Computed values

formula	space group	system	theory	remark	result	measured
ScNiPtIn	F-43m	-	DFT (r2SCAN)	-	R at λ = 450 nm 41 %; R at λ = 550 nm 44 %; R at λ = 633 nm 52 %; R at λ = 650 nm 54 %	-
pyrochlore Lu2Zr2O7	Fd-3m	-	TASK	-	calculated minimum vertical band gap 3.905 eV	-
Y2Fe5C4	Fmmm	-	DFT (r2SCAN)	-	magnetization M 0.24 μB/atom	-
vacancy-ordered double perovskite Rb2TeBr6	Fm-3m	on the lattice of Cs2TeBr6	PBEsol+SOC	-	electron effective mass 0.48 m_e	-
ordered ZnSn0.5Si0.5N2	Pmn21, no. 31	-	DFT (r2SCAN)	-	first-neighbor distance r(Si–N) 1.74 Å; first-neighbor distance r(Zn–N) 2.02 Å; first-neighbor distance r(Sn–N) 2.05 Å	-
YV2B6	P6/mmm, no. 191	-	DFT (r2SCAN)	-	n(Y 4d) per atom summed over filled states 2.3; EF-referenced center of mass of the occupied Y 4d partial DOS -4.45 eV; n(V 3d) per atom summed over filled states 3.7; EF-referenced center of mass of the occupied V 3d partial DOS -2.47 eV; n(B 2p) per atom summed over filled states 2.5; EF-referenced center of mass of the occupied B 2p partial DOS -4.79 eV	-
Ba2Fe3B5	C2	-	DFT (r2SCAN)	-	calculated band gap Eg 0.00 eV	-
W3Ru2	R-3m	-	MACE-MPA-0 (machine-learned potential)	-	volume per atom 15.5 Å³/atom	-
ordered Mg0.2Zn0.8Te	I-4m2, no. 119	temperature: 300, mass of: Mg, mass: 65.4	Boltzmann equation in r²SCAN+rVV10, with Mg's mass set to 65.4	-	directionally averaged κL at 300 K from the r2SCAN phonon BTE with one element's mass altered 11.32 W/(m·K); maximum directional κL at 300 K from the r2SCAN phonon Boltzmann transport equation with one element's mass modified 12.86 W/(m·K); r2SCAN BTE phonon thermal conductivity κph in the direction of poorest heat conduction at 300 K, with one element assigned a different mass 8.22 W/(m·K); ratio of κph along the most conductive direction to that along the least conductive at 300 K with one element assigned a different mass (Boltzmann transport, r²SCAN meta-GGA) 1.56; mean phonon thermal conductivity of the isotopically pure crystal at 300 K from the Boltzmann transport equation in r2SCAN, with the mass of one element altered 11.65 W/(m·K); mean relative phonon linewidth at 300 K (BTE, r2SCAN, one element's mass changed) 1.08 %	-
C15H14O2S	P-1, no. 2	-	r²SCAN+rVV10 shifted to the HSE06 gap	-	refractive index at 589 nm nearly normal to the bc plane 1.56; 589 nm refractive index along an indicatrix axis inclined at 36° to b 2.02; principal index of refraction at λ = 589 nm with vibration direction 44° from c 2.54	-
NbWMo2	Immm	(100) surface, 9.5 Å film	HISS	doubtful: it includes the strain energy of another functional's geometry	specific surface energy 4.00 J/m2	-
monoclinic Ag2CO3	-	-	optB86b-vdW	-	crystal density 6.10 g/cc; E_hull (compound itself excluded from the hull) -54 meV/atom	density = 6.077 g/cm³ (given as specific gravity)